At the r2SCAN meta-GGA level, K$_2$PtAs$_2$ (potassium platinum arsenide) (space group Cmcm) shows a formation energy from the elements of -0.6 eV per atom.